Simulation summary

At the r2SCAN level, intermetallic Ca₃IrZn₃ in C2/m shows an energy width ΔE of the hyperbolic window of 0.00 eV and an absorptive part ε_2 of the interband dielectric function averaged from 800 to 2500 nm of 33.